| Compound | Space group | Case | observed | Method | Result |
|---|---|---|---|---|---|
| tetragonal scheelite BiVO4 | I41/a | +2% biaxial strain in the (001) plane | unstrained BiVO4 (phase not stated): refractive index 2.45 (at 670 nm, mean index) | r2SCAN meta-GGA | frequency of the lowest Γ-point optical mode (negative values denote imaginary frequencies) 32.61 cm^-1; one-third of the trace of the high-frequency dielectric tensor 6.455; long-wavelength index of refraction (isotropic average) 2.541; optical birefringence (extraordinary minus ordinary) -0.180 |
| In2Ga3As4Sb | No. 160 | - | - | GFN1-xTB (tight binding) | frequency of the lowest Γ-point optical mode (negative values denote imaginary frequencies) -25.89 cm^-1 |